formula  method  cell volume V [Å³]  number of atoms in the cell  volume per atom [Å³]
orthorhombic scandium tungstate  r²SCAN  1251  68  18.39